First-principles data

- Hf2TaC2N (R-3m): r2SCAN cell volume (hexagonal axes) 421.6 Å³, number of formula units Z 6
- aluminum indium gallium arsenide Al3InGa2As6 (P1): r2SCAN cell volume 284.1 Å³, number of formula units Z 1, volume per atom 23.68 Å³